{"compound": "zinc-blende InAs", "space_group": "F-43m, #216", "method": "LAK", "unit cell volume (Z = 4) [Å³]": 240.8}
{"compound": "zinc-blende TaN", "method": "SevenNet-l3i5 (machine-learned potential)", "unit cell volume (8 atoms) [Å³]": 108.0, "volume per atom [Å³]": 13.50}
{"compound": "AgZnScS3", "space_group": "R3m, #160", "method": "PBEsol", "unit cell volume (hexagonal axes) [Å³]": 739.1, "number of formula units Z": 6}
{"compound": "ThFe", "space_group": "I41/amd", "method": "r2SCAN", "unit cell volume [Å³]": 359.8, "number of formula units Z": 8}
{"compound": "Cs2ThCl6", "space_group": "Fm-3m", "method": "PBEsol", "unit cell volume [Å³]": 1222, "number of formula units Z": 4}
{"compound": "RhSn", "space_group": "P6_3/mmc, #194", "method": "PET-OMat-S (machine-learned potential)", "unit cell volume [Å³]": 78.45, "number of formula units Z": 2}
{"compound": "Al2TeSe", "space_group": "R3m", "method": "PBE+D3(BJ)+SOC", "unit cell volume (hexagonal axes) [Å³]": 328.9, "number of formula units Z": 3}
{"compound": "wurtzite ZnSe", "space_group": "P63mc", "method": "revPBE+D3(BJ)", "unit cell volume (Z = 2) [Å³]": 89.69}
{"compound": "BaZnGa", "space_group": "P6_3/mmc, #194", "method": "AM05", "unit cell volume [Å³]": 166.8, "number of formula units Z": 2}
{"compound": "AgCuHgPbTe4", "space_group": "I-4, #82", "method": "LDA", "unit cell volume [Å³]": 499.7, "number of atoms in the cell": 16}
{"compound": "wurtzite HgSe", "method": "PET-OMat-S (machine-learned potential)", "unit cell volume [Å³]": 123.5, "number of atoms in the cell": 4}
{"compound": "KInTe2", "space_group": "I4/mcm, #140", "method": "r2SCANh", "unit cell volume [Å³]": 561.8, "number of atoms in the cell": 16}
{"compound": "orthorhombic CsPbCl3", "space_group": "Pnma, #62", "method": "r2SCAN", "unit cell volume (Z = 4) [Å³]": 711.4, "volume per atom [Å³]": 35.57}
{"compound": "NiCuAl2", "space_group": "P4/mmm, #123", "method": "LDA", "unit cell volume (4 atoms) [Å³]": 47.24}
{"compound": "YScIn2N4", "space_group": "I-4m2, #119", "method": "PET-OMAD-S (machine-learned potential)", "unit cell volume [Å³]": 203.6, "number of formula units Z": 2}
{"compound": "MoO3", "space_group": "R3c, #161", "method": "r2SCAN+rVV10", "unit cell volume (hexagonal axes, 24 atoms) [Å³]": 307.9}
{"compound": "monoclinic CoGe", "space_group": "C2/m, #12", "method": "r2SCAN", "unit cell volume [Å³]": 207.4, "number of atoms in the cell": 16}
{"compound": "MgPt2Ga", "space_group": "Fm-3m, #225", "method": "WC", "unit cell volume (16 atoms) [Å³]": 241.8}
{"compound": "MnAl2Si", "space_group": "P42/mnm", "method": "r2SCAN", "unit cell volume (Z = 4) [Å³]": 241.8}
{"compound": "TiMo3CN3", "space_group": "P3m1, #156", "method": "PET-OMAD-S (machine-learned potential)", "unit cell volume [Å³]": 78.59, "number of atoms in the cell": 8}
{"compound": "ZrTi3N2", "space_group": "Imma", "method": "HSE06", "unit cell volume [Å³]": 313.2, "number of formula units Z": 4}
{"compound": "B1 KBr", "method": "r2SCAN", "unit cell volume [Å³]": 288.6, "number of formula units Z": 4}
{"compound": "Ba2ZnP2", "space_group": "Ibam, #72", "method": "r2SCAN", "unit cell volume [Å³]": 573.6, "number of formula units Z": 4}
{"compound": "Nb3O8", "space_group": "Cmmm", "method": "PBE", "unit cell volume (22 atoms) [Å³]": 272.8}
{"compound": "BaMg2AgZn", "space_group": "I4mm, #107", "method": "r2SCAN", "unit cell volume [Å³]": 262.9, "number of atoms in the cell": 10}
{"compound": "Pd2NiIn3", "space_group": "P4/mmm, #123", "method": "MACE-MPA-0 (machine-learned potential)", "unit cell volume (Z = 1) [Å³]": 102.6}
{"compound": "SrGeS2", "space_group": "P4/mmm", "method": "GAM", "unit cell volume [Å³]": 102.0, "number of formula units Z": 1}
{"compound": "CuPdS2", "space_group": "Pmna, #53", "method": "r2SCAN", "unit cell volume (8 atoms) [Å³]": 146.8}
{"compound": "SnSb", "space_group": "I-4m2, #119", "method": "PBE", "unit cell volume [Å³]": 116.6, "number of formula units Z": 2}
{"compound": "MgCu2Zn3", "space_group": "P6/mmm, #191", "method": "PET-OMAD-S (machine-learned potential)", "unit cell volume [Å³]": 87.34, "number of formula units Z": 1}
{"compound": "SrWF6", "space_group": "P312, #149", "method": "PET-OMat-S (machine-learned potential)", "unit cell volume (8 atoms) [Å³]": 145.7}
{"compound": "Si2H7NS", "space_group": "Cc, #9", "method": "rVV10", "unit cell volume [Å³]": 539.1, "number of atoms in the cell": 44}